Calculated properties

r²SCAN gives a film, in (100) orientation, of RhRu5Ta6 (film thickness ca. 12 Å, Miller indices {110} referred to the underlying tetragonal lattice) a work function Φ of 4.53 eV.
PBEsol predicts that a film, in (110) orientation, of GaNiTa (~12 Å thick, outermost Ga replaced by Sn) has a work function Φ of 4.17 eV.
r²SCAN gives the (100) surface plane of cubic SnTi3 (Pm-3n) a work function Φ of 3.70 eV.
r²SCAN predicts that the (101) surface plane of orthorhombic SnPdCa (Pnma) has a work function Φ of 3.03 eV.
r²SCAN gives the (100) surface plane of monoclinic AgSbTe (C2/m) a work function Φ of 4.49 eV.
optPBE-vdW predicts that the (110) surface plane of tetragonal ordered InP0.2As0.8 (I4/mmm) (film thickness 11.2 Å) has a work function Φ of 4.74 eV.
r²SCAN gives the (010) surface plane of orthorhombic Sc5As2Se (Pnma) (outermost layer As, subsurface Sc) a work function Φ of 3.68 eV.
r²SCAN gives the (110) surface plane of tetragonal Ag2Yb (I4/mmm) (outermost layer Ag2Yb, subsurface Ag2Yb) a work function Φ of 3.24 eV.
TM predicts that a sheet of ZrVTe4 (P2/m) (2 layers) has a work function Φ of 5.03 eV.
r²SCAN gives the (111) surface plane of orthorhombic CoFe5B2 (Pmmm) a work function Φ of 4.96 eV.
r²SCAN predicts that the (103) surface of Ta3PdCu (I4mm) (ending in Cu over Pd) has a work function Φ of 4.45 eV.
r²SCAN gives the (110) surface plane of tetragonal Au8V (I4/mmm) (film thickness 6.2 Å) (remark: not the ground state) a work function Φ of 4.97 eV.
TASK predicts that the (100) surface plane of monoclinic ordered Mn2Ga0.5Al2.5 (C2/m) (film thickness 11.8 Å) has a work function Φ of 4.44 eV.
r²SCAN+rVV10 gives the (011) surface plane of orthorhombic Y3SbTe2 (Immm) (outermost layer Te, subsurface Y and Te) a work function Φ of 4.09 eV.
r²SCAN predicts that the (11-21) surface plane of C40 titanium disilicide has a work function Φ of 4.12 eV. As measured, TiSi2 (Fddd) has a work function of 3.95 eV.
r²SCAN predicts that the (02-21) surface plane of rhombohedral Al3CrZr2 (R-3m) has a work function Φ of 3.81 eV.
HSE06 predicts that the (101) surface plane of tetragonal Cu5Ta (P4/mmm) (film thickness 7.8 Å) has a work function Φ of 4.39 eV.
HSE06 predicts that the (11-20) surface plane of rhombohedral AlRu4Ta2Ti (R-3m) (film thickness 8.7 Å) has a work function Φ of 4.64 eV.
r²SCAN gives the (111) surface plane of tetragonal CuNbSi (P4/nmm) a work function Φ of 4.80 eV.
r²SCAN predicts that the (170) surface of La3Cu2Si3 (Cmcm) has a work function Φ of 2.92 eV.
r²SCAN predicts that the (011) surface plane of orthorhombic ZrAsTe (Immm) has a work function Φ of 5.12 eV.
r²SCAN predicts that the (100) surface plane of tetragonal Ni8Co (I4/mmm) (outermost layer a half layer of CoNi2, subsurface 3 Ni) has a work function Φ of 4.48 eV.
r²SCAN+D4 predicts that the (10-10) surface plane of hexagonal AgMg3Ca2 (P63/mmc) (film thickness 10.5 Å) has a work function Φ of 3.09 eV.
mBEEF gives the (101) surface plane of tetragonal AuNiPt4 (P4/mmm) (film thickness 10.7 Å) a work function Φ of 5.22 eV.